DFT-r2SCAN predicts that CsCu₃O₂ (space group P3̄m1, No. 164) has a conventional cell volume (6 atoms) of 125.9 Å³. DFT (LDA) predicts that PtNi₃SiGe (space group P6̄m2, No. 187) has a conventional cell volume of 71.61 Å³, a number of atoms in the cell of 6 and a volume per atom of 11.93 Å³.